DFT results

Compound & Symmetry & Functional & Average volume per atom [A^3/atom] \\
\hline
spinel CuInS4Sn & Imma & r2SCAN & 20.8 \\